DFT results

formula & space group & system & method & remark & result \\
\hline
GeSi$_{10}$C$_{5}$ & P3m1 & at 4 GPa & DFT (PBEsol) & - & volume 12.4 Å³/atom \\
amorphous 52.4B$_{2}$O$_{3}$–38.7SiO$_{2}$–8.9Al$_{2}$O$_{3}$ (mol%) & - & - & r²SCAN with HSE06's shift & a learned potential made the glass & calculated Tauc gap 7.650 eV; refractive index at 633 nm 1.478 \\
Sr2Cu2ZnO2Se2 & I4/mmm & - & r²SCAN + spin-orbit coupling & The undoped crystal's own electrons and holes change the coefficient by 10 μV/K or more up to 10¹⁸ per cm³ at 900 K, and the second set's often at heavier doping and lower temperature too. Those values hang on the gap, and on giving electrons and holes the same relaxation time. r2SCAN usually makes a gap too narrow. HSE06 gives these bands a gap of 1.86 eV & undoped Seebeck coefficient (a, 600 K) -553 μV/K; undoped Seebeck coefficient (a, 900 K) -354 μV/K; undoped Seebeck coefficient (c, 600 K) -968 μV/K; undoped Seebeck coefficient (c, 900 K) -659 μV/K \\
strontium orthoplumbate & Pbam & CB electrons & HSE06 + spin-orbit coupling & - & highest power factor over relaxation time (300 K) 2.6 ×10¹⁰ W/(m K² s); highest power factor over relaxation time (600 K) 7.3 ×10¹⁰ W/(m K² s); highest power factor over relaxation time (900 K) 13 ×10¹⁰ W/(m K² s) \\